Calculated properties

With DFT-r2SCAN, we obtain for tetragonal NbAs (niobium monoarsenide) (#109) a unit cell volume of 140.6 Å³, a number of atoms in the cell of 8 and a volume per atom of 17.58 Å³.